| Formula | Space group | System | Functional | Result |
|---|---|---|---|---|
| Rb2NiBr5 | I4mm | - | GGA-PBEsol | lowest Γ-point phonon frequency excluding acoustic modes (imaginary reported as negative) 28.93 cm-1 |
| Mg4Cd3O7 | I4/mmm | - | PET-OMAD-S (machine-learned potential) | lowest Γ-point phonon frequency excluding acoustic modes (imaginary reported as negative) 60.15 cm-1; average lattice thermal conductivity at 300 K 4.628 W/mK; lattice thermal conductivity perpendicular to the c axis at 300 K 5.467 W/mK; κl,avg (300 K, no isotope scattering) 4.663 W/mK |
| Sn3Cd2O8 | #12 | - | GGA-PBEsol | lowest Γ-point phonon frequency excluding acoustic modes (imaginary reported as negative) 88.73 cm-1 |
| VGeAs | #107 | on the lattice of NbGeAs | r²SCAN | lowest Γ-point phonon frequency excluding acoustic modes (imaginary reported as negative) 109.5 cm-1 |
| In2Zr3Lu | #164 | on the lattice of HfZr3In2 | r²SCAN | lowest Γ-point phonon frequency excluding acoustic modes (imaginary reported as negative) 71.05 cm-1 |
| Sr3BaSiGe3 | #25 | - | GGA-PBEsol | lowest Γ-point phonon frequency excluding acoustic modes (imaginary reported as negative) 42.60 cm-1 |
| VTiC | #11 | - | HSE | lowest Γ-point phonon frequency excluding acoustic modes (imaginary reported as negative) 202.4 cm-1 |
| ScCsTe2 | #40 | - | r²SCAN | lowest Γ-point phonon frequency excluding acoustic modes (imaginary reported as negative) 22.48 cm-1; orientationally averaged electronic relative permittivity εr,∞ 4.001; long-wavelength index of refraction (isotropic average) 2.000 |